First-principles data

formula & symmetry & experiment & theory & mean linear thermal expansion at 300 K in the full quasi-harmonic approximation by r2SCAN [10⁻⁶/K] & share of the positive part of the expansion at 300 K that modes with a negative Grüneisen parameter cancel, by r2SCAN [%] \\
\hline
delafossite copper aluminum oxide & R-3m & linear thermal expansion coefficient 11 10⁻⁶/K (delafossite, along a) & DFT (r2SCAN) & 6.6 & 0.00 \\